DFT results

Compound  Space group  Functional  Unscreened Drude ħω_p [eV]  Lowest bare plasma energy over all polarisations [eV]  Lowest plasmon energy [eV]  Opaque-surface solar absorptance α_sol [%]  T_lum (film thickness 10 nm) [%]  Width of the energy range where the principal components of Re ε differ in sign [eV]
Zr5Ru4Rh  No. 123  r2SCAN meta-GGA  4.09  3.86  11.64  44  26  0.00